DFT results

1. Ca2PdPt2 (C2/c, monoclinic): r²SCAN unscreened Drude plasma energy 3.19 eV, minimum unscreened ħω_p over polarizations 2.59 eV, lowest plasmon energy 7.94 eV, −ε′/ε″ (633 nm) 0.02, solar absorptivity of the opaque material 47 %, daylight transmission at 10 nm thickness 31 %
2. MgTiN2 (R-3m, rhombohedral): HSE06 + spin-orbit coupling intrinsic charge-carrier density (n_i, 600 K) 3.4e+14 cm^-3, intrinsic charge-carrier density (n_i, 900 K) 4.4e+16 cm^-3
3. La2MnZnAs2O2 (P-4m2, tetragonal), temp. 600 K: r²SCAN lattice thermal conductivity (k_L) 3.7 W m⁻¹ K⁻¹, k_L (no isotope scattering) 3.7 W m⁻¹ K⁻¹, phonon thermal conductivity κ_ph in grains of size 100 nm 2.8 W m⁻¹ K⁻¹, thermal diffusivity of the lattice 1.8 mm²/s, constant-volume heat capacity 2.11 MJ/(m³ K), anharmonic phonon linewidth as a percentage of phonon frequency (weighted by heat capacity) 3.3
4. ML WS2/HfN(100): r2SCAN+rVV10 W_ad (unrelaxed) 1.163 J m-2, interfacial separation d_int 2.831 Å, work function Φ of the contact 2.268 eV, vacuum-level shift ΔE_vac upon sheet adsorption 1.877 eV
5. CaSn2O3 (Pnma, orthorhombic): r²SCAN B_0 26 GPa
6. In5AlP5As (P3m1): PET-OMAD-S (machine-learned potential) formation enthalpy -0.24 eV per atom
7. GdTa0.625Nb0.375O4 (C2/c, monoclinic), chemically disordered alloy: r²SCAN average Ta–O bond length 1.90 Å, average Nb–O bond length 1.89 Å
8. C8O4Se2 (Pca2_1, orthorhombic): HSE06+D3(BJ) calculated band gap E_g 2.26 eV
9. MnScInTe3 (Cmcm, orthorhombic): r2SCAN+rVV10 total magnetic moment per atom 0.00 Bohr magnetons per atom
10. CsRb2KBr4 (P2/m, monoclinic): r2SCAN+rVV10 first-neighbor distance r(Rb–Br) 3.37 Å, first-neighbor distance r(K–Br) 3.38 Å, first-neighbor distance r(Cs–Br) 3.51 Å
11. Y2Mg3Cu9 (C222, orthorhombic): r²SCAN average volume of yttrium atoms by Bader partitioning 15.4 Å³, average volume of magnesium atoms by Bader partitioning 5.9 Å³, average volume of copper atoms by Bader partitioning 18.9 Å³
12. Pd7Pt5 (Cm, monoclinic): r²SCAN magnitude of the spin contribution to the palladium magnetic moment in the presence of SOC 0.00 μ_B, magnitude of the spin contribution to the platinum magnetic moment in the presence of SOC 0.00 μ_B, net spin magnetisation including spin-orbit coupling 0.00 μB per formula unit
13. Ba5AuZn4 (P4/mmm, tetragonal): r²SCAN atomic volume 33.5 Å³/atom
14. Na3NiF6 (P21/c): r2SCAN+U average volume of sodium atoms by Bader partitioning 8.1 Å³, average volume of nickel atoms by Bader partitioning 7.0 Å³, average volume of fluorine atoms by Bader partitioning 14.8 Å³
15. Ca5Au4Ga (P4/mmm, tetragonal): r²SCAN gallium electric field gradient (V_zz) -4.34 ×10²¹ V/m², gallium electric field gradient (EFG) asymmetry parameter 0.00, absolute value of the nuclear quadrupole coupling constant of gallium 18.0 MHz, highest Ga NQR frequency 8.98 MHz
16. Ga2AsBi (R3m): GGA-PBEsol (remark: metallic, and in good metals electrons carry most of the heat; the lattice part leaves out scattering by electrons, so may be too high) lowest optical phonon frequency at Γ (imaginary shown as negative) 38.22 cm-1, phonon thermal conductivity κ_ph in the plane normal to c at 300 K 9.141 W m⁻¹ K⁻¹